triclinic C₁₁H₁₃Cl₂N₃OPt (space group P1̄) by r2SCAN+rVV10 => cohesion energy calculated with SO coupling 4.72 eV/atom
cubic S₈Ta₄Zn (space group F4̄3m) by DFT-r2SCAN => cohesion energy calculated with SO coupling 5.40 eV/atom